{"formula": "Ba4Te3S", "sg": "Pm-3m", "xc": "revPBE", "cell volume [Å³]": 342.6, "number of atoms in the cell": 8}
{"formula": "N8Sc5Y3", "sg": "R-3m, rhombohedral", "xc": "HSE06", "cell volume (hexagonal axes, Z = 3) [Å³]": 599.8}
{"formula": "Fe3Ta2Se8", "sg": "Pbam", "xc": "r²SCAN", "cell volume [Å³]": 573.3, "number of atoms in the cell": 26, "volume per atom [Å³]": 22.05}
{"formula": "CaIn2LiRh2", "sg": "P21/m, monoclinic", "xc": "r²SCAN", "cell volume [Å³]": 241.3, "number of formula units Z": 2, "volume per atom [Å³]": 20.11}
{"formula": "Bi2PmS6Tl3", "sg": "C2/m, monoclinic", "xc": "r²SCAN+rVV10", "cell volume [Å³]": 646.1, "number of atoms in the cell": 24}
{"formula": "PrPd2Si", "sg": "Pnma", "xc": "r²SCAN", "cell volume (16 atoms) [Å³]": 300.3, "volume per atom [Å³]": 18.77}
{"formula": "Al2CuIr", "sg": "P63mc, hexagonal", "xc": "TM", "cell volume [Å³]": 114.7, "number of atoms in the cell": 8}
{"formula": "HgMgSe2", "sg": "P3m1, trigonal", "xc": "GGA-PBEsol", "cell volume [Å³]": 110.4, "number of atoms in the cell": 4}
{"formula": "AlPdTi", "sg": "P63/mmc, hexagonal", "xc": "r²SCAN", "cell volume (Z = 2) [Å³]": 91.38, "volume per atom [Å³]": 15.23}
{"formula": "alpha-GeSe", "sg": "Pnma", "xc": "rev-vdW-DF2", "cell volume (Z = 4) [Å³]": 188.7, "volume per atom [Å³]": 23.59}
{"formula": "NOY2", "sg": "I41/amd, tetragonal", "xc": "r²SCAN", "cell volume [Å³]": 226.9, "number of atoms in the cell": 16}
{"formula": "Ba3CdGe4Si", "sg": "Cm, monoclinic", "xc": "PET-MAD-S 1.6 (machine-learned potential)", "cell volume [Å³]": 493.1, "number of atoms in the cell": 18}
{"formula": "AlNb3PtW3", "sg": "R3, rhombohedral", "xc": "BEEF-vdW", "cell volume (hexagonal axes, 24 atoms) [Å³]": 399.5, "volume per atom [Å³]": 16.65}
{"formula": "Cd4S2SeTe", "sg": "C2, monoclinic", "xc": "Stillinger-Weber (force field)", "cell volume [Å³]": 885.1, "number of atoms in the cell": 32}
{"formula": "B20 manganese monosilicide", "sg": "P213, cubic", "xc": "HSE06+D3", "cell volume [Å³]": 98.80, "number of atoms in the cell": 8}
{"formula": "BaSi", "sg": "Cmcm", "xc": "revPBE", "cell volume [Å³]": 260.5, "number of atoms in the cell": 8}